DFT results

HfTi₂Pt₄P₄ (I4̄2m, tetragonal) / GGA-PBEsol (remark: doubtful) / average electronic part of the relative permittivity: 18.29 / directionally averaged lattice thermal conductivity κ_L at 300 K: 6.269 W m⁻¹ K⁻¹ / lattice contribution to the thermal conductivity normal to the c axis at 300 K: 6.586 W m⁻¹ K⁻¹ / κ_L along the c axis at 300 K: 5.634 W m⁻¹ K⁻¹ / lattice thermal conductivity (κ_xx + κ_yy + κ_zz)/3 at 300 K with one isotope per element: 6.290 W m⁻¹ K⁻¹ / long-wavelength index of refraction (isotropic average): 4.277
Li₃BrCl₂ (Imm2, orthorhombic) / GGA-PBEsol / average electronic part of the relative permittivity: 2.650 / long-wavelength index of refraction (isotropic average): 1.628
SrMg₂H₆ (P3̄1m, trigonal) / r²SCAN / average electronic part of the relative permittivity: 3.337 / long-wavelength index of refraction (isotropic average): 1.827 / birefringence Δn (n_e − n_o): -0.038
Cd2Zn3S2Se3 (Imm2), +1.5% biaxial strain in the (001) plane / GGA-PBEsol (remark: doubtful) / average electronic part of the relative permittivity: 7.182 / long-wavelength index of refraction (isotropic average): 2.680
Ag₂AlGaO₄ (P3̄m1, trigonal), superlattice with a 3 + 3 repeat / r2SCAN+D3(BJ) / average electronic part of the relative permittivity: 5.449 / long-wavelength index of refraction (isotropic average): 2.334
La2OTe2 (Ibam) / r2SCAN+D3(BJ) (remark: doubtful) / average electronic part of the relative permittivity: 7.792 / long-wavelength index of refraction (isotropic average): 2.791
BaCaIn₂Al₂Te₈ (P422, tetragonal), -3% biaxial (001) strain at constant perpendicular cell length / GGA-PBEsol (remark: doubtful) / average electronic part of the relative permittivity: 10.08 / long-wavelength index of refraction (isotropic average): 3.175
CsKRb₂Li₄Te₄ (I4mm, tetragonal), biaxial ε_∥ = +0.75%, (001) plane / HLE16 / average electronic part of the relative permittivity: 3.542 / long-wavelength index of refraction (isotropic average): 1.882 / birefringence Δn (n_e − n_o): -0.076
AuBGeO₄ (I4̄, tetragonal) / GGA-PBEsol (remark: doubtful) / average electronic part of the relative permittivity: 4.646 / long-wavelength index of refraction (isotropic average): 2.155
Fr₂K₂BrCl₃ (Pm, monoclinic) / GGA-PBEsol / average electronic part of the relative permittivity: 2.601 / long-wavelength index of refraction (isotropic average): 1.613
Ga2AlBP4 (R3m), -0.75% biaxial strain in the (11-20) plane / GGA-PBEsol (remark: doubtful) / average electronic part of the relative permittivity: 10.15 / long-wavelength index of refraction (isotropic average): 3.186
BaTeF6 (C2/m), on the lattice of SrTeF6 / GGA-PBEsol (remark: doubtful: a control may not isolate what it is meant to, or may not be quite as described) / average electronic part of the relative permittivity: 2.258